[HSE06] cubic Tl2MnCl6 (Fm-3m): largest magnitude of the magnetisation integrated over one Mn-centred atomic sphere = 3.14 μB
[HSE06] tetragonal NiAlAtO6 (P4_2nm): largest magnitude of the magnetisation integrated over one Ni-centred atomic sphere = 1.70 μB
[HSE06] tetragonal manganese gallate (MnGa2O4) (I-4): largest magnitude of the magnetisation integrated over one Mn-centred atomic sphere = 4.12 μB [measured: MnGa2O4 (spinel, Fd-3m): ordered moment = 3.6 μB (for Mn, Mn2+ on tetrahedral A sites, neutron diffraction)]
[HSE06] rhombohedral Sr2CaRh3O8 (R3m): largest magnitude of the magnetisation integrated over one Rh-centred atomic sphere = 0.18 μB
[HSE06] monoclinic ZnVO(SeO3)2 (P2_1/c): largest magnitude of the magnetisation integrated over one V-centred atomic sphere = 0.71 μB, largest magnitude of the magnetisation integrated over one O-centred atomic sphere = 0.10 μB
[HSE06] NaAgVBr6 (C2): largest magnitude of the magnetisation integrated over one V-centred atomic sphere = 1.81 μB, largest magnitude of the magnetisation integrated over one Ag-centred atomic sphere = 0.32 μB, largest magnitude of the magnetisation integrated over one Br-centred atomic sphere = 0.14 μB
[HSE06] monoclinic CuCd3Br8 (C2/m): largest magnitude of the magnetisation integrated over one Cu-centred atomic sphere = 0.58 μB
[HSE06] monoclinic CuCoS4 (P2_1/c): largest magnitude of the magnetisation integrated over one Co-centred atomic sphere = 0.87 μB, largest magnitude of the magnetisation integrated over one Cu-centred atomic sphere = 0.15 μB